[r²SCAN] ZrFe3 (R3m): unit cell volume (hexagonal axes) = 513.0 Å³, number of formula units Z = 9
[AM05] intermetallic RhCu7 (Fm-3m, cubic): cell volume V (32 atoms) = 374.1 Å³